First-principles data

1. hafnium zirconate (HfZrO₄) (space group Pc, No. 7), (Y_Zr + Al_Hf) complex, ordered mixed crystal: PBE0 complex binding energy ((Al_Hf–Y_Zr)²⁻ formed from Al_Hf⁻ + Y_Zr⁻, energy cost of separating the pair) -0.02 eV
2. monoclinic hafnium(IV) oxide, (Sn_Hf + In_Hf) complex: DFT (r2SCAN) complex binding energy ((In_Hf–Sn_Hf)⁻ formed from In_Hf⁻ + Sn_Hf⁰, energy cost of separating the pair) 0.06 eV, complex binding energy ((In_Hf–Sn_Hf)³⁻ formed from In_Hf⁻ + Sn_Hf²⁻, energy cost of separating the pair) -0.22 eV